DFT results

* Ba2RhAgGa in P4/nmm: r2SCAN imaginary part of the dielectric constant due to interband transitions at 0.5 eV 43, imaginary part of the dielectric constant due to interband transitions at 0.75 eV 35, imaginary part of the dielectric constant due to interband transitions at 1 eV 29, imaginary part of the dielectric constant due to interband transitions at 1.25 eV 23, imaginary part of the dielectric constant due to interband transitions at 1.5 eV 14, imaginary part of the dielectric constant due to interband transitions at 2 eV 8.8
* B2 TiRu in Pm-3m, -1% uniaxial strain along [111]: r2SCAN lattice parameter a 3.066 angstrom, theoretical density 8.580 g/cm³, average nearest-neighbor distance 2.632 angstrom, distance from ruthenium to the closest atom in its first coordination shell 2.632 angstrom, longest Ru bond length in the first coordination shell 2.663 angstrom, ⟨ε$_⊥$⟩ 0.334 % [expt.: unstrained TiRu (CsCl type, Pm-3m): a = 3.06 Å]
* Co$_3$Nb in R$\bar{3}$m, #166: r2SCAN mean atoms-in-molecules (AIM) basin volume for Nb 12.2 Å³, mean atoms-in-molecules (AIM) basin volume for Co 11.8 Å³
* Ga$_{10}$NiPr$_3$ in Pmmm, #47: r2SCAN imaginary part of the dielectric constant due to interband transitions at 3 eV 22, imaginary part of the dielectric constant due to interband transitions at 5 eV 9.2
* MnTl$_3$Br$_6$ in P$\bar{1}$, #2: r2SCAN+U+rVV10 mean atoms-in-molecules (AIM) basin volume for Tl 29.1 Å³, mean atoms-in-molecules (AIM) basin volume for Mn 12.4 Å³, mean atoms-in-molecules (AIM) basin volume for Br 35.6 Å³
* Ba2ZnP2 in Ibam: r2SCAN+rVV10 energy separation between the two highest valence bands 0.02 eV
* FeCaSi$_2$O$_6$ in C2/c, #15: r2SCAN+SOC orbital moment per Fe atom for M ∥ [1 0 −0.11] 0.060 Bohr magnetons, μ$_{orb}$ of Fe (spins ∥ b) 0.055 Bohr magnetons
* Rh$_2$MnCa$_2$ in Immm, #71: r2SCAN logarithmic derivative of the magnetic moment with respect to volume 0.28, bulk modulus B 76.5 GPa
* PdRuTi$_4$ in P4/mmm, #123: MACE-MPA-0 (machine-learned potential) volume 15.6 Å³/atom
* ordered In$_{0.4}$Al$_{0.6}$As$_{0.6}$Sb$_{0.4}$ in R3m, #160: PBEsol (remark: without LO-TO splitting) maximum zone-center phonon frequency (no LO-TO splitting) 339 1/cm
* GaLaSe$_3$ in C2/m, #12: r2SCAN+rVV10 E_above_hull 66 meV atom⁻¹, crystal binding energy relative to isolated atoms 4.54 eV per atom, theoretical density 5.62 g/cm³
* C$_7$H$_5$NO$_5$ in P$\bar{1}$, #2: HSE06 computed direct band gap 3.49 eV, computed fundamental gap including spin–orbit effects 3.47 eV
* MgSr$_2$SbAs in Cmc2$_1$, #36, hole-type charge carriers: r2SCAN+SOC 600 K Seebeck coefficient when doped to 1e+18 carriers per cubic centimeter 575 μV K⁻¹, 600 K Seebeck coefficient when doped to 1e+19 carriers per cubic centimeter 379 μV K⁻¹, 600 K Seebeck coefficient when doped to 1e+20 carriers per cubic centimeter 197 μV K⁻¹, 600 K Seebeck coefficient when doped to 1e+21 carriers per cubic centimeter 65 μV K⁻¹
* Si2.25Fe0.75N4 in P63/m, random alloy: r2SCAN avg. NN spacing (Si–N) 1.74 angstrom, avg. NN spacing (Fe–N) 1.85 angstrom
* Rh$_3$Sn electrode on a-HfO$_2$: r2SCAN (remark: a learned potential made the glass; this method failed a lab check: effective work function on HfO₂) effective metal work function 4.46 eV
* La2AgSn in P4/mmm: r2SCAN electric field gradient V$_{zz}$ at La 6.69 ×10²¹ V/m², asymmetry parameter η of the La EFG tensor 0.12, La quadrupolar coupling magnitude 33.3 MHz, highest-frequency La NQR line 7.13 MHz, electric field gradient V$_{zz}$ at Ag -1.92 ×10²¹ V/m², asymmetry parameter η of the Ag EFG tensor 0.00
* B20 MnSi in P213: HSE06+D3 computed band gap 0.00 eV [expt.: band gap = 0 eV (a metal, no gap)]
* CsHI$_2$ in I4/mcm, #140: HSE06 minimum optical phonon frequency ω$_{min}$ at the Γ point (imaginary modes negative) 20.49 1/cm
* B2 MgTb: r2SCAN (remark: 4f moments left out) net magnetic moment μ 0.00 μB per atom
* GaSiS$_3$ in P$\bar{3}$1m, #162, hole-type charge carriers: r2SCAN+SOC 900 K Seebeck coefficient when doped to 1e+18 carriers per cubic centimeter 761 μV K⁻¹, 900 K Seebeck coefficient when doped to 1e+19 carriers per cubic centimeter 563 μV K⁻¹, 900 K Seebeck coefficient when doped to 1e+20 carriers per cubic centimeter 364 μV K⁻¹, 900 K Seebeck coefficient when doped to 1e+21 carriers per cubic centimeter 164 μV K⁻¹
* TaLaSr$_2$O$_6$ in C2/m, #12, in the Ba$_2$LaTaO$_6$ lattice: mBJ computed E$_g$^dir 4.793 eV
* RbClF in I4/mmm, #139: r2SCAN volume 24.6 Å³/atom
* Ti$_2$MgS$_4$ in C2/m, #12: r2SCAN volume 18.4 Å³/atom
* KLuS$_2$ (potassium lutetium sulfide) in R$\bar{3}$m, #166, T = 300 K: r2SCAN cubic anharmonic force as a percentage of the harmonic force at classical thermal displacements 19, four-phonon scattering as a percentage of all scattering of heat-carrying phonons 8, Wigner coherence term as a percentage of total κ$_L$ 2